Simulation summary

## NaV2F6 (space group P4/nbm)
r2SCAN+U results
formation energy from the elements: -3.09 eV/atom

## Na₂LiGaF₆ (sodium lithium gallium fluoride) (space group R3)
HSE06 results
theoretical Eg: 8.81 eV